{"formula": "ScTi9N9", "sg": "P-1", "case": "(001) surface, ending in half a plane of N over 2 Ti", "xc": "r²SCAN", "surface relaxation Δz of the outer N atoms (relative to the slab center, outward positive) [angstrom]": -0.15}
{"formula": "Nb2Co2GaBi", "sg": "I-42d", "xc": "HSE06", "heat of formation [eV per atom]": -0.10}
{"formula": "ordered Mg0.5Hg0.5S", "sg": "R-3m", "xc": "PET-MAD-S 1.6+D3(BJ) (machine-learned potential)", "lowest optical phonon frequency at Γ (imaginary shown as negative) [cm^-1]": 85.95}
{"formula": "ZrNiGe", "sg": "P4/nmm", "xc": "LDA", "N(E) within ~0.4 eV of EF [states/eV per atom]": 0.616}
{"formula": "LuAlO3", "sg": "P63/mmc", "xc": "r²SCAN", "effective mass of electrons [mₑ]": 0.40}
{"formula": "C2H7CuNO6P2", "sg": "P21/c", "xc": "r2SCAN+rVV10", "zz component of the N electric-field-gradient tensor in its principal axis system [×10²¹ V/m²]": -6.53, "nitrogen electric field gradient (EFG) asymmetry parameter": 0.58, "N quadrupolar coupling magnitude [MHz]": 3.23, "highest N NQR frequency [MHz]": 2.88, "zz component of the Cu electric-field-gradient tensor in its principal axis system [×10²¹ V/m²]": -15.5, "copper electric field gradient (EFG) asymmetry parameter": 0.15}
{"formula": "Y3C4", "sg": "P4/mnc", "xc": "r²SCAN", "surface energy for the energetically favored orientation and termination [J m-2]": 1.14, "work function Φ for the most stable facet and termination [eV]": 2.67}
{"formula": "BaNiAuSn2", "sg": "P4/nmm", "xc": "r²SCAN", "K0 [GPa]": 72}
{"formula": "NiGeSe", "sg": "Pca21", "xc": "r²SCAN", "Ni–Ge nearest-neighbor distance [angstrom]": 2.39, "Ni–Se nearest-neighbor distance [angstrom]": 2.40}
{"formula": "CoNi3Cu2", "sg": "P-3m1", "xc": "r²SCAN", "vt (polycrystal) [km/s]": 2.947, "elastic-constant Debye temperature TD [K]": 443.2}
{"formula": "WNi12Ge3", "sg": "P4/mmm", "xc": "r²SCAN", "zz component of the W electric-field-gradient tensor in its principal axis system [×10²¹ V/m²]": 9.78, "tungsten electric field gradient (EFG) asymmetry parameter": 0.00}
{"formula": "Fm-3m ZrN(100) on R3m Ga3PO7(11-20)", "xc": "r2SCAN+rVV10", "remark": "this method failed a lab check: work of separation", "work of separation [J m-2]": 2.60}
{"formula": "Y6GaSe3S2", "sg": "C2/m", "xc": "r²SCAN", "bare intraband plasma frequency ħω_p [eV]": 4.13, "minimum unscreened ħω_p over polarizations [eV]": 3.61, "lowest plasmon energy ħω_pl [eV]": 16.78, "negative of the ratio of the real to the imaginary part of the permittivity at 633 nm": 0.00, "solar-weighted absorptance of an optically thick sample [%]": 55, "visible light transmission (VLT) through a 10 nm film [%]": 55}
{"formula": "NaCuZn2Cl6", "sg": "C2/c", "xc": "HSE06", "calculated band gap [eV]": 3.64}
{"formula": "CoAu5In2Bi2", "sg": "P3m1", "case": "under 2 GPa", "xc": "PBEsol+DMFT", "calculated band gap [eV]": 0.00}
{"formula": "Ni3PtZn4", "sg": "P4/mmm", "xc": "r²SCAN", "modulus of rigidity (G) [GPa]": 67, "elastic modulus [GPa]": 179}